DFT results

When Cd₄SSeTe₂ in Fmm2 is calculated with PET-OMat-S (machine-learned potential), the unit cell volume is 1024 Å³ and the number of atoms in the cell is 32. We ran r2SCAN+rVV10 on AsHLiY in No. 129 and found that its unit cell volume (8 atoms) is 122.7 Å³ and its volume per atom is 15.34 Å³.